formula & symmetry & functional & remark & result \\
\hline
tetragonal IrPt$_4$ & I4/m & r²SCAN & - & cell volume V 151.1 Å³; number of formula units Z 2; volume per atom 15.11 Å³ \\
monoclinic Hf$_3$As$_2$ & C2/m & PBEsol & - & unit cell volume 379.6 Å³; number of formula units Z 4 \\
trigonal Fe$_3$PtSeTe$_3$ & P3m1 & PBEsol & doubtful & unit cell volume 141.4 Å³; number of atoms in the cell 8; volume per atom 17.68 Å³ \\
monoclinic Ta$_2$SnTe$_6$ & C2/m & rVV10 & - & unit cell volume 542.7 Å³; number of formula units Z 2 \\
trigonal LaAgZnAs$_2$ & P3m1 & PET-MAD-S 1.6 (machine-learned potential) & - & cell volume V (Z = 1) 113.7 Å³ \\
Zr3Sb & I-4 & r²SCAN & - & unit cell volume (32 atoms) 743.0 Å³ \\
tetragonal Li$_2$SrTiO$_4$ & I$\bar{4}$2m & rigid-ion Morse (force field) & - & volume of the conventional unit cell (Z = 2) 197.0 Å³ \\
monoclinic BaGe$_7$N$_{10}$ & Pc & r²SCAN & - & volume of the conventional unit cell 500.4 Å³; number of formula units Z 2 \\
hexagonal GeSb4Te7 & P-3m1 & LDA & - & volume of the conventional unit cell (12 atoms) 358.7 Å³; volume per atom 29.89 Å³ \\
GaSiAsSe & R3m & r2SCAN+rVV10 & - & volume of the unit cell (hexagonal axes, 12 atoms) 284.3 Å³; volume per atom 23.69 Å³ \\
NiCu2 & I4/mmm & PBEsol & - & conventional cell volume (6 atoms) 65.76 Å³ \\
rock-salt YP & Fm-3m & TPSS & - & unit cell volume (8 atoms) 182.4 Å³ \\